We ran GGA-PBE on Ni3SnIn2 (space group P-6m2) (remark: doubtful: it includes the strain energy of another functional's geometry) and found that its formation energy is -0.2 eV/atom.
When InBNSb (space group R3m) is calculated with PBE+D3(BJ), the formation energy is 0.1 eV/atom.
We ran r²SCAN on TlCuMnS2 (space group P4/nmm) and found that its formation energy is -0.6 eV/atom.
When LaMnSi2 (space group Cmcm) is calculated with r²SCAN, the formation energy is -0.7 eV/atom.
We ran GGA-PBE on CdTe (space group P4/nmm) and found that its formation energy is -0.3 eV/atom. When CdTe (zincblende, F-43m) is measured, the formation enthalpy is -22.1 kcal/mol, or -0.479 eV/atom.
We ran r2SCANh on BaMg2Sb2 (space group P-3m1) and found that its formation energy is -1.0 eV/atom.
We ran r²SCAN on K2Na6Ni3Ga4 (space group P-3m1) and found that its formation energy is -0.1 eV/atom.
We ran r²SCAN on CaMnAs (space group P4/nmm) and found that its formation energy is -0.8 eV/atom.
We ran r²SCAN on Na2FeF4 (space group Pbam) and found that its formation energy is -2.7 eV/atom.
We ran r2SCAN+rVV10 on BaSc2Te4 (space group Pnma) and found that its formation energy is -1.7 eV/atom.
We ran GGA-PBE on Sr2OI2 (space group Ibam) and found that its formation energy is -2.2 eV/atom.
When AcCuGe (space group P63/mmc) is calculated with r²SCAN, the formation energy is -0.7 eV/atom.
We ran r²SCAN on KAg3O4 (space group Pm-3n) and found that its formation energy is -0.5 eV/atom.
When SmNi3Sn2 (space group P6/mmm) is calculated with GGA-PBE, the formation energy is -0.3 eV/atom.
We ran r²SCAN on Pt2SnSb (space group P-6m2) and found that its formation energy is -0.5 eV/atom.
When GaTeCl (space group Pnnm) is calculated with vdW-DF3-opt2, the formation energy is -0.8 eV/atom.
We ran HSEsol on NiAs-type BaO (space group P63/mmc) and found that its formation energy is -2.6 eV/atom. As measured, BaO (NaCl type, Fm-3m) has a formation enthalpy of -553.5 kJ/mol (298 K).
When Pb2CdS3 (space group P-3m1) is calculated with GGA-PBEsol, the formation energy is -0.5 eV/atom.
We ran r²SCAN on Fe4AlSi8 (space group P4/mmm) and found that its formation energy is -0.2 eV/atom.
We ran r²SCAN on O3-potassium chromium disulfide and found that its formation energy is -1.3 eV/atom.
We ran r2SCAN+rVV10 on Ba2BiCuSe4 (space group Cmc21) and found that its formation energy is -1.4 eV/atom.
We ran GGA-PBE on BaCaTiO4 (space group C2/m) and found that its formation energy is -3.0 eV/atom.
We ran r²SCAN on Ba2PbZrO6 (space group P4/mbm) and found that its formation energy is -2.8 eV/atom.
When HS2O3Cl3 (space group P1) (no spin) is calculated with r2SCAN+D4, the formation energy is -0.6 eV/atom.